First-principles data

LaAu3Si2 (C2/m) / r²SCAN / mean atoms-in-molecules (AIM) basin volume for La 21.2 Å^3 / mean atoms-in-molecules (AIM) basin volume for Au 22.0 Å^3 / mean atoms-in-molecules (AIM) basin volume for Si 15.6 Å^3